{"formula": "monoclinic Ge₄InNi₂Tm₄", "sg": "C2/m, No. 12", "xc": "r²SCAN", "Bader volume averaged over Tm sites [Å3]": 15.8, "Bader volume averaged over Ni sites [Å3]": 15.1, "Bader volume averaged over In sites [Å3]": 26.5, "Bader volume averaged over Ge sites [Å3]": 22.1}